Within r2SCAN, triclinic BaPF7 (space group P-1) is found to have a frequency of the strongest IR mode of 824 cm⁻¹, an infrared intensity IIR of the strongest IR-active phonon of 727 km/mol, a total infrared intensity of 2866 km/mol and a highest infrared-active longitudinal optical mode frequency of 915 cm⁻¹. Within r2SCAN+U and HSE06, monoclinic AlMnBaF7 (space group C2/c) is found to have a frequency of the strongest IR mode of 581 cm⁻¹, an infrared intensity IIR of the strongest IR-active phonon of 397 km/mol, a total infrared intensity of 2785 km/mol and a highest infrared-active longitudinal optical mode frequency of 691 cm⁻¹. Within r2SCAN+rVV10 and r2SCAN, RbHf2Br9 (space group P2/c) is found to have a frequency of the strongest IR mode of 221 cm⁻¹, an infrared intensity IIR of the strongest IR-active phonon of 272 km/mol, a total infrared intensity of 1142 km/mol and a highest infrared-active longitudinal optical mode frequency of 251 cm⁻¹. Within r2SCAN, rhombohedral ZnTiS3O12 (space group R3c) is found to have a frequency of the strongest IR mode of 929 cm⁻¹, an infrared intensity IIR of the strongest IR-active phonon of 4329 km/mol, a total infrared intensity of 22243 km/mol and a highest infrared-active longitudinal optical mode frequency of 1307 cm⁻¹. orthorhombic TiNaCsO3 (space group Cmcm) was studied in r2SCAN, where its frequency of the strongest IR mode equals 317 cm⁻¹, its infrared intensity IIR of the strongest IR-active phonon equals 1634 km/mol, its total infrared intensity equals 4040 km/mol and its highest infrared-active longitudinal optical mode frequency equals 847 cm⁻¹. Within r2SCAN+rVV10 and HSE06, Mn2PtS6 (space group C2/m) is found to have a frequency of the strongest IR mode of 283 cm⁻¹, an infrared intensity IIR of the strongest IR-active phonon of 1592 km/mol, a total infrared intensity of 3320 km/mol and a highest infrared-active longitudinal optical mode frequency of 377 cm⁻¹. Within r2SCAN, monoclinic Zn2CdS3 (space group Cc) is found to have a frequency of the strongest IR mode of 256 cm⁻¹, an infrared intensity IIR of the strongest IR-active phonon of 537 km/mol, a total infrared intensity of 1660 km/mol and a highest infrared-active longitudinal optical mode frequency of 337 cm⁻¹. Within r2SCAN+U and HSE06, huntite-type SmFe3B4O12 is found to have a frequency of the strongest IR mode of 1211 cm⁻¹, an infrared intensity IIR of the strongest IR-active phonon of 7806 km/mol, a total infrared intensity of 22334 km/mol and a highest infrared-active longitudinal optical mode frequency of 1427 cm⁻¹. Within r2SCAN+U and HSE06, tetragonal GeVO4 (space group I4_1md) is found to have a frequency of the strongest IR mode of 236 cm⁻¹, an infrared intensity IIR of the strongest IR-active phonon of 3862 km/mol, a total infrared intensity of 9360 km/mol and a highest infrared-active longitudinal optical mode frequency of 844 cm⁻¹. rhombohedral Pd3NiCaO8 (space group R-3m) was studied in r2SCAN+U and HSE06, where its frequency of the strongest IR mode equals 529 cm⁻¹, its infrared intensity IIR of the strongest IR-active phonon equals 4935 km/mol, its total infrared intensity equals 7416 km/mol and its highest infrared-active longitudinal optical mode frequency equals 647 cm⁻¹. Ba3B2N4 (space group P212121) was studied in r2SCAN, where its frequency of the strongest IR mode equals 1682 cm⁻¹, its infrared intensity IIR of the strongest IR-active phonon equals 1660 km/mol, its total infrared intensity equals 7154 km/mol and its highest infrared-active longitudinal optical mode frequency equals 1749 cm⁻¹. Within r2SCAN+rVV10 and r2SCAN, triclinic Sb6O5F8 (space group P1) is found to have a frequency of the strongest IR mode of 541 cm⁻¹, an infrared intensity IIR of the strongest IR-active phonon of 859 km/mol, a total infrared intensity of 10398 km/mol and a highest infrared-active longitudinal optical mode frequency of 812 cm⁻¹. rhombohedral SnBi3Ag3S8 (space group R-3m) was studied in r2SCAN, where its frequency of the strongest IR mode equals 106 cm⁻¹, its infrared intensity IIR of the strongest IR-active phonon equals 5181 km/mol, its total infrared intensity equals 10090 km/mol and its highest infrared-active longitudinal optical mode frequency equals 268 cm⁻¹. Within r2SCAN+rVV10 and r2SCAN, triclinic C12H10Cl2HgN2O4 (space group P-1) is found to have a frequency of the strongest IR mode of 2868 cm⁻¹, an infrared intensity IIR of the strongest IR-active phonon of 10790 km/mol, a total infrared intensity of 18108 km/mol and a highest infrared-active longitudinal optical mode frequency of 3193 cm⁻¹. Within r2SCAN, cubic WSnCu6S8 (space group F-43m) is found to have a frequency of the strongest IR mode of 329 cm⁻¹, an infrared intensity IIR of the strongest IR-active phonon of 586 km/mol, a total infrared intensity of 1481 km/mol and a highest infrared-active longitudinal optical mode frequency of 429 cm⁻¹. Within r2SCAN, La2Ta2O7F2 (space group C2/m) is found to have a frequency of the strongest IR mode of 178 cm⁻¹, an infrared intensity IIR of the strongest IR-active phonon of 3723 km/mol, a total infrared intensity of 16830 km/mol and a highest infrared-active longitudinal optical mode frequency of 965 cm⁻¹. Within r2SCAN, triclinic Ti3La2O9 (space group P-1) is found to have a frequency of the strongest IR mode of 581 cm⁻¹, an infrared intensity IIR of the strongest IR-active phonon of 2288 km/mol, a total infrared intensity of 17786 km/mol and a highest infrared-active longitudinal optical mode frequency of 871 cm⁻¹. monoclinic LaBaBS4 (space group P2_1/m) was studied in r2SCAN, where its frequency of the strongest IR mode equals 146 cm⁻¹, its infrared intensity IIR of the strongest IR-active phonon equals 501 km/mol, its total infrared intensity equals 2908 km/mol and its highest infrared-active longitudinal optical mode frequency equals 652 cm⁻¹. CsAgF3 (space group I4/mcm) was studied in PBEsol+U, where its frequency of the strongest IR mode equals 426 cm⁻¹, its infrared intensity IIR of the strongest IR-active phonon equals 358 km/mol, its total infrared intensity equals 1037 km/mol and its highest infrared-active longitudinal optical mode frequency equals 459 cm⁻¹. CuAuAl2Te4 (space group I-4) was studied in r2SCAN+rVV10 and r2SCAN, where its frequency of the strongest IR mode equals 313 cm⁻¹, its infrared intensity IIR of the strongest IR-active phonon equals 742 km/mol, its total infrared intensity equals 1662 km/mol and its highest infrared-active longitudinal optical mode frequency equals 329 cm⁻¹. Within r2SCAN+U+rVV10 and HSE06, orthorhombic MoCoTeO6 (space group P2_12_12) is found to have a frequency of the strongest IR mode of 661 cm⁻¹, an infrared intensity IIR of the strongest IR-active phonon of 1469 km/mol, a total infrared intensity of 8639 km/mol and a highest infrared-active longitudinal optical mode frequency of 981 cm⁻¹. 12R-Mn3CeBa4O12 was studied in r2SCAN+U and HSE06, where its frequency of the strongest IR mode equals 553 cm⁻¹, its infrared intensity IIR of the strongest IR-active phonon equals 6603 km/mol, its total infrared intensity equals 22215 km/mol and its highest infrared-active longitudinal optical mode frequency equals 746 cm⁻¹. Within r2SCAN+U and HSE06, NaFe3(SO4)2(OH)6 (space group C2) is found to have a frequency of the strongest IR mode of 3570 cm⁻¹, an infrared intensity IIR of the strongest IR-active phonon of 2412 km/mol, a total infrared intensity of 22474 km/mol and a highest infrared-active longitudinal optical mode frequency of 3594 cm⁻¹. Within r2SCAN+rVV10 and r2SCAN, tetragonal Bi2Ca4Te (space group I-42d) is found to have a frequency of the strongest IR mode of 142 cm⁻¹, an infrared intensity IIR of the strongest IR-active phonon of 877 km/mol, a total infrared intensity of 1977 km/mol and a highest infrared-active longitudinal optical mode frequency of 200 cm⁻¹. tetragonal Mg3BN3 (space group P4/mmm) was studied in r2SCAN, where its frequency of the strongest IR mode equals 284 cm⁻¹, its infrared intensity IIR of the strongest IR-active phonon equals 1542 km/mol, its total infrared intensity equals 5809 km/mol and its highest infrared-active longitudinal optical mode frequency equals 1835 cm⁻¹. post-aragonite SrCO3 was studied in r2SCAN, where its frequency of the strongest IR mode equals 1409 cm⁻¹, its infrared intensity IIR of the strongest IR-active phonon equals 1448 km/mol, its total infrared intensity equals 3381 km/mol and its highest infrared-active longitudinal optical mode frequency equals 1557 cm⁻¹. Within r2SCAN+rVV10 and r2SCAN, monoclinic Ga2TeSeS (space group Cc) is found to have a frequency of the strongest IR mode of 383 cm⁻¹, an infrared intensity IIR of the strongest IR-active phonon of 280 km/mol, a total infrared intensity of 1198 km/mol and a highest infrared-active longitudinal optical mode frequency of 405 cm⁻¹. Within r2SCAN, monoclinic BaVO6As (space group P2_1/c) is found to have a frequency of the strongest IR mode of 749 cm⁻¹, an infrared intensity IIR of the strongest IR-active phonon of 934 km/mol, a total infrared intensity of 6708 km/mol and a highest infrared-active longitudinal optical mode frequency of 993 cm⁻¹. Within r2SCAN, MgAl2SnO6 (space group R3) is found to have a frequency of the strongest IR mode of 539 cm⁻¹, an infrared intensity IIR of the strongest IR-active phonon of 1717 km/mol, a total infrared intensity of 7518 km/mol and a highest infrared-active longitudinal optical mode frequency of 794 cm⁻¹. orthorhombic MoBi2O6 (space group Pca2_1) was studied in r2SCAN, where its frequency of the strongest IR mode equals 719 cm⁻¹, its infrared intensity IIR of the strongest IR-active phonon equals 1589 km/mol, its total infrared intensity equals 12323 km/mol and its highest infrared-active longitudinal optical mode frequency equals 947 cm⁻¹. pyrite-type PtP2 was studied in r2SCAN, where its frequency of the strongest IR mode equals 299 cm⁻¹, its infrared intensity IIR of the strongest IR-active phonon equals 378 km/mol, its total infrared intensity equals 742 km/mol and its highest infrared-active longitudinal optical mode frequency equals 384 cm⁻¹. Within r2SCAN, scheelite-type WBaO4 (space group I4_1/a) is found to have a frequency of the strongest IR mode of 811 cm⁻¹, an infrared intensity IIR of the strongest IR-active phonon of 1920 km/mol, a total infrared intensity of 3492 km/mol and a highest infrared-active longitudinal optical mode frequency of 901 cm⁻¹.